monoclinic Ba2 O6 Pb1 Pt2 Sr1 [Cm, monoclinic], under biaxial strain of +1.6% in the (010) plane, other dimensions fixed by PBEsol → elastic strain energy 5.457 meV per atom, mean in-plane stress (negative in compression) 3.198 GPa
Ga2S2Te [I41md], -3% uniaxial strain along [100] by r2SCAN → elastic strain energy 4.673 meV per atom, uniaxial stress (tension positive) -1.926 GPa
tetragonal Au4 Ti1 [I4/m, tetragonal], (001) biaxial strain, ε = -1% by HSEsol → elastic strain energy 1.135 meV per atom, mean in-plane stress (negative in compression) -1.171 GPa
YScInN3 [P3m1], -2.25% biaxial strain in the (10-10) plane, other dimensions held by PBEsol → elastic strain energy 19.40 meV per atom, mean in-plane stress (negative in compression) -11.26 GPa